In1 O6 Sr2 Ta1 (space group P4/mmm, tetragonal); MACE-MPA-0 (machine-learned potential); conventional cell volume: 142.1 Å³; number of atoms in the cell: 10
Pt1 S1 Se3 Sn1 (space group Cm, monoclinic); r2SCAN+D3(BJ); conventional cell volume (Z = 2): 276.1 Å³